{"formula": "monoclinic In2Ge2O7", "xc": "the Bethe-Salpeter equation (on r2SCAN's bands)", "lowest singlet exciton binding energy from the Bethe–Salpeter equation [eV]": 0.287, "polarization-maximized oscillator strength of the lowest bright excitonic transition [per nm³]": 0.9, "total oscillator strength of the lowest bright exciton [per nm³]": 0.29, "E(first non-dark singlet) − E(S1) [meV]": 0.000, "energy separation from S1 to the first bright excitonic state [meV]": 0.000}
{"formula": "orthorhombic URhTlSe3", "sg": "Cmcm", "xc": "r2SCAN+rVV10", "net magnetic moment μ [μ_B/atom]": 0.00}
{"formula": "Ta2FePtSn2", "sg": "I-42d", "xc": "r²SCAN", "average phonon frequency of the Ta atoms [cm^-1]": 138, "average phonon frequency of the Fe atoms [cm^-1]": 257, "average phonon frequency of the Pt atoms [cm^-1]": 140, "average phonon frequency of the Sn atoms [cm^-1]": 164}
{"formula": "tetragonal Ni4Ti3Sb4", "sg": "I-42m", "case": "temperature: 600 K", "xc": "r²SCAN", "phononic part of the thermal conductivity [W m⁻¹ K⁻¹]": 5.4, "phonon thermal conductivity of the isotopically pure crystal [W m⁻¹ K⁻¹]": 5.5, "κph with boundary scattering for 100 nm grains [W m⁻¹ K⁻¹]": 3.2, "thermal diffusivity α (lattice only) [mm²/s]": 2.4, "constant-volume heat capacity [MJ/(m³ K)]": 2.22, "anharmonic linewidth/frequency (heat-capacity-weighted, %)": 1.1}
{"formula": "orthorhombic TaLiK2Se4", "sg": "Fddd", "xc": "r2SCAN+rVV10", "formation enthalpy [eV atom⁻¹]": -1.27}
{"formula": "tetragonal InZnSc6", "sg": "P4/mmm", "xc": "r²SCAN", "zinc electric field gradient (Vzz) [×10²¹ V/m²]": -0.25, "zinc electric field gradient (EFG) asymmetry parameter": 0.00, "Zn quadrupolar coupling magnitude [MHz]": 0.733, "maximum zinc nuclear quadrupole resonance (NQR) frequency [MHz]": 0.220, "indium electric field gradient (Vzz) [×10²¹ V/m²]": 0.75, "indium electric field gradient (EFG) asymmetry parameter": 0.00}
{"formula": "cubic Ga5MgO8", "sg": "F-43m", "xc": "r²SCAN", "calculated density [g/cm^3]": 5.58, "formation energy with respect to competing phases [meV atom⁻¹]": 117, "atomization energy per atom [eV atom⁻¹]": 4.84, "density of states at the Fermi level [per eV per atom]": 0.09}
{"formula": "AlPSb (87.5% Sb)/GaSb heterojunction, strained to InAs (110)", "xc": "HSE06+SOC", "electron barrier from the first layer into the second layer [eV]": -0.277, "hole barrier from the first layer into the second layer [eV]": -0.548, "calculated energy gap of the first layer [eV]": 1.444, "calculated energy gap of the second layer [eV]": 0.619}
{"formula": "NbW9", "sg": "R-3m", "case": "(0001) surface", "xc": "r²SCAN", "surface energy [J m⁻²]": 3.58}
{"formula": "orthorhombic AlMnSc", "sg": "Imma", "xc": "r²SCAN", "remark": "metallic, and in good metals electrons carry most of the heat", "ratio of bulk to shear moduli (K/G)": 1.22, "speed of longitudinal sound waves [km s⁻¹]": 6.49, "speed of sound (transverse waves) [km s⁻¹]": 4.07, "average elastic wave velocity vm [km s⁻¹]": 4.48, "T_Debye [K]": 513, "κ_min [W m⁻¹ K⁻¹]": 1.2}
{"formula": "orthorhombic Pd3Te2 (130)", "sg": "Cmcm", "case": "terminated by Pd over Te", "xc": "r²SCAN", "surface energy [J m⁻²]": 0.53}
{"formula": "orthorhombic GaBN2", "sg": "Pna2_1", "xc": "r²SCAN", "calculated density [g/cm^3]": 5.44, "formation energy with respect to competing phases [meV atom⁻¹]": 210, "atomization energy per atom [eV atom⁻¹]": 5.46}